Simulation summary

half-Heusler MgAgSb / r2SCAN / average net Bader charge per Mg atom 1.59 e / average net Bader charge per Ag atom -0.13 e / average net Bader charge per Sb atom -1.46 e
tetragonal Al2SbAs [P-4m2], As vacancy defect / r2SCAN+rVV10 with HSE06 band edges (remark: further charges may be stable) / transition level ε(+1/−1) measured from the VBM 0.61 eV / transition level ε(+1/−1) measured down from the CBM 0.72 eV
Sr7GeN6 [Pbcn], C on N's site, site 8d at 0.04 0.4 0.36 / r2SCAN with HSE06 band edges / ZPL position for hole capture by a center of charge -1 1.48 eV / dFC (hole capture, initial charge state -1) 0.46 eV / mean energy of the phonons coupled to hole capture by a centre of charge -1 45 meV / Huang–Rhys factor (lower bound) for hole capture in the -1 charge state 10.2 / classical nonradiative hole-trapping barrier (defect charge -1 before capture) 0.57 eV / luminescence band maximum for radiative capture of a hole by the defect with charge -1 1.02 eV
orthorhombic VNi2B4 [Immm] / r2SCAN / elastic tensor component C11 568 GPa / elastic tensor component C12 162 GPa / elastic tensor component C13 150 GPa / elastic tensor component C22 457 GPa / elastic tensor component C23 153 GPa / elastic tensor component C33 599 GPa
orthorhombic LaYbS3 [Pnma], 300 K / r2SCAN / a-axis lattice thermal conductivity 1.7 W/mK / κL along b 1.3 W/mK / κL,c 1.4 W/mK
orthorhombic KY(TeO3)2 [Pnma], structure relaxed at the r²SCAN level / evGW0 / calculated band gap 5.55 eV
orthorhombic BaSr2MnS4 [Cmcm] / r2SCAN+rVV10 (remark: has imaginary modes) / most negative phonon frequency -52 1/cm / phonon cutoff frequency 355 1/cm / highest Γ-point LO phonon wavenumber 355 1/cm
cubic Co7Sn [Fm-3m] / PBEsol+DMFT / calculated band gap 0.00 eV
tetragonal Ba8As5I [I-4] / r2SCAN+rVV10 / me* (∥ ab) 1.0 mₑ / c-axis electron effective mass 0.35 mₑ
triclinic C9H13ClNO2P [P-1] / r2SCAN+rVV10 / elastic tensor component C44 8.5 GPa / elastic tensor component C55 5.5 GPa / elastic tensor component C66 4.4 GPa / elastic tensor component C14 0.2 GPa / elastic tensor component C15 0.2 GPa / elastic tensor component C16 -1.3 GPa
Ruddlesden–Popper Sr3Ti2O7 [I4/mmm], electrons / r2SCAN+SOC / Seebeck coefficient at 600 K and a carrier concentration of 1e+18 cm⁻³ -607 μV/K / Seebeck coefficient at 600 K and a carrier concentration of 1e+19 cm⁻³ -410 μV/K / Seebeck coefficient at 600 K and a carrier concentration of 1e+20 cm⁻³ -216 μV/K / Seebeck coefficient at 600 K and a carrier concentration of 1e+21 cm⁻³ -54 μV/K
tetragonal Sr2Pd3ZnSn4 [P-4m2] / r2SCAN / optical absorption per unit volume of a small spherical particle in water between 400 and 700 nm 30 μm²/μm³ / optical absorption per unit volume of a small spherical particle in water between 700 and 1350 nm 5.8 μm²/μm³